CuInY$_2$ in P4/mmm, tetragonal by rVV10 -> cell volume V (4 atoms) 97.89 Å³